At the LDA level, Sc2WOs3(20-23) surface (P6_3/mmc) shows a γ_surf of 2.85 J/m².